DFT results

Compound  Space group  Functional  Remark  Net moment [μB/formula unit]
In₄Mn  No. 229  r2SCAN  -  0.00
Zn₂V  No. 139  r2SCAN  -  0.00
Mn6CN2  P-31m  r2SCAN  -  0.00
Ta₄Ni₅O₁₅  No. 147  HSE06  -  0.00
Fe₃Na₃TeO₈  No. 12  r2SCAN  another spin order may be lower  13.00
YMn3O6  Pban  r2SCAN  -  4.0
KCrSeTe  R3m  PBEsol  another spin order may be lower  3.0
NdSc3O8  Cm  PBEsol+U  another spin order may be lower  3.0
LaMnSnH  P4/nmm  r2SCAN+rVV10  -  0.00
ZnHg₂S₃  No. 131  r2SCAN+rVV10  -  0.00
Co6Ga5Ge3  R3m  r2SCAN  -  0.00
TiMgBi₂O₆  No. 146  HSEsol  -  0.00